Calculations on CsNaSe (space group P-6m2) with DFT-PBEsol yield a long-wavelength refractive index (mean over directions) of 2.040.